Computed values

PtRa2 (R3m, #160) was studied in r2SCAN+rVV10, where its net moment equals 0.00 μB per atom.
Within DFT-r2SCAN, Hf2Cr3Si4 (P21/c) is found to have a net moment of 0.00 μB per atom.
Within r2SCAN+rVV10, KLa3In2Te3 (P3m1) is found to have a net moment of 0.00 μB per atom.
Within r2SCAN+U+rVV10, MnMgI4 (R-3m, #166) is found to have a net moment of 0.83 μB per atom.
Sn2U (Cmmm, #65) was studied in TASK, where its net moment equals 0.98 μB per atom.
Within r2SCAN+rVV10, MoSb3C8N8H20F24 (P1) (remark: the magnetic order is undecided) is found to have a net moment of 0.02 μB per atom.
α-VSr2O4 (I4/mmm, #139) was studied in r2SCAN+U, where its net moment equals 0.00 μB per atom.
A (11-20) film of BaSrCuGe (about 9 Å thick (on the ordered crystal's own axes), with La for the outermost Ba) was studied in DFT (LDA), where its net moment equals 0.00 μB per atom.
Within DFT-HSE06, MgBa2H2Se2 (I4/mmm, #139) is found to have a net moment of 0.00 μB per atom.
FeK2GeTe4 (I-42m, #121) (uniaxial [001] strain of +0.5%) was studied in DFT-HSE06, where its net moment equals 0.50 μB per atom.
Within DFT-r2SCAN, Fe4Ga5Si3 (C2) is found to have a net moment of 0.14 μB per atom.
Within DFT-r2SCAN, the (100) surface of CrIr (Cmmm) (5.7 Å film) (remark: doubtful) is found to have a net moment of 0.15 μB per atom.
CuRh3Ca2 (R-3m, #166) was studied in DFT-r2SCAN, where its net moment equals 0.00 μB per atom.
Within r2SCAN+rVV10, RbLa2Cl6 (C2/c) is found to have a net moment of 0.00 μB per atom.
Within rev-vdW-DF2, Fe3N2 (I4/mmm, #139) (uniaxial [100] strain of +0.75%) (remark: not the ground state) is found to have a net moment of 0.00 μB per atom.
Within r2SCAN+U, AgCu4(PO4)3 (C2/c) is found to have a net moment of 0.00 μB per atom.